Computed values

r2SCAN+D3(BJ) run on HfZrTiSe6 in P312, at 1 GPa finished: relative change in volume ΔV/V0 = -2.866 %
DFT (r2SCAN) run on Au5Cu3 in I4mm, 8 GPa finished: relative change in volume ΔV/V0 = -4.482 %
DFT (PBEsol) run on Sc3Ag3VTe8 in R-3m, at 1.5 GPa finished: relative change in volume ΔV/V0 = -2.625 %
DFT (r2SCAN) run on B2PSb in R3m, 12 GPa finished: relative change in volume ΔV/V0 = -7.667 %
DFT (r2SCAN) run on Sn5Si2C in P3m1, at 2 GPa finished: relative change in volume ΔV/V0 = -3.145 %
DFT (r2SCAN) run on rosiaite-type nickel(II) antimonate, 4.5 GPa finished: relative change in volume ΔV/V0 = -2.925 %
DFT (r2SCAN) run on ordered AlP0.5As0.25Sb0.25 in R3m, 4 GPa finished: relative change in volume ΔV/V0 = -4.695 %
DFT (r2SCAN) run on La3Te2S in P-3m1, 6 GPa finished: relative change in volume ΔV/V0 = -7.544 %